DFT results

DFT (r2SCAN) run on MgAg2GeTe4 in C2 finished: unit cell volume = 510.2 Å³, number of formula units Z = 2
DFT (PBE) run on PbMgSe₂ in R-3m finished: volume of the unit cell (hexagonal axes) = 304.4 Å³, number of formula units Z = 3, volume per atom = 25.37 Å³
DFT (r2SCAN) run on Sr₂AuN in Cmcm finished: unit cell volume (Z = 4) = 375.8 Å³, volume per atom = 23.49 Å³
DFT (PBEsol) run on CdMgSSe in P3m1 finished: unit cell volume = 101.6 Å³, number of atoms in the cell = 4
PET-OMat-S (machine-learned potential) run on Fe₇Ge in I4/mmm finished: unit cell volume = 191.7 Å³, number of atoms in the cell = 16
MACE-MPA-0 (machine-learned potential) run on PdCu₂Al in P4/mmm finished: volume of the conventional unit cell (4 atoms) = 53.20 Å³
DFT (r2SCAN) run on Ba₆Ag₅Au in Cmmm finished: unit cell volume (Z = 2) = 804.7 Å³
BLYP run on sillenite Bi₁₂GeO₂₀ finished: unit cell volume = 1174 Å³, number of atoms in the cell = 66
DFT (r2SCAN) run on Sr₄Zn₃Ge in Pmm2 finished: volume of the conventional unit cell (Z = 1) = 246.9 Å³
PET-MAD-S 1.6+D3(BJ) (machine-learned potential) run on GaB₅N₃Sb₃ in C2 finished: conventional cell volume (Z = 2) = 435.7 Å³
HSEsol run on Rb₈OsMo₇Sb₈O₄₈ in Cm finished: unit-cell volume = 2136 Å³, number of formula units Z = 2, volume per atom = 14.83 Å³
HSE03 run on NbZr3CN3 in Pmm2 finished: unit cell volume = 93.99 Å³, number of formula units Z = 1, volume per atom = 11.75 Å³
CHGNet 0.3.0 (machine-learned potential) run on Zr₂InN MAX phase finished: unit-cell volume = 143.7 Å³, number of atoms in the cell = 8
PET-OMat-S (machine-learned potential) run on Rb₂NbF₄ in Fmmm finished: volume of the conventional unit cell (Z = 4) = 560.6 Å³
DFT (PBEsol) run on MgPrGa in P-62m finished: conventional cell volume = 209.2 Å³, number of atoms in the cell = 9
rigid-ion Morse (force field) run on ZnCr2O4 in I41/amd (remark: doubtful) finished: volume of the conventional unit cell = 292.3 Å³, number of atoms in the cell = 28
MACE-MPA-0 (machine-learned potential) run on Dy₃AlN in Pm-3m finished: cell volume V (5 atoms) = 109.2 Å³
DFT (LDA) run on CrRuP in Pnma finished: volume of the conventional unit cell = 147.6 Å³, number of atoms in the cell = 12
optB88-vdW run on Tl₂Ga₂SSe₃ in P3m1 finished: volume of the conventional unit cell (8 atoms) = 227.6 Å³
PET-MAD-S 1.6 (machine-learned potential) run on Cs3NbO2S2 in Imm2 (remark: doubtful: it relaxed to a cell whose proportions differ from the given one's by over 8%) finished: unit cell volume = 537.8 Å³, number of formula units Z = 2
DFT (PBEsol) run on CaGe2O5 in P-1 finished: unit cell volume (16 atoms) = 183.6 Å³
r2SCAN+U run on SrW2O6 in Pbcn finished: volume of the unit cell = 472.3 Å³, number of atoms in the cell = 36
DFT (r2SCAN) run on Mn₂Fe₃Co₄Pd₉ in P4/mmm finished: unit cell volume (Z = 1) = 242.6 Å³, volume per atom = 13.48 Å³
DFT (PBEsol) run on PtNiGeSi in Pmn21 finished: unit cell volume (8 atoms) = 112.7 Å³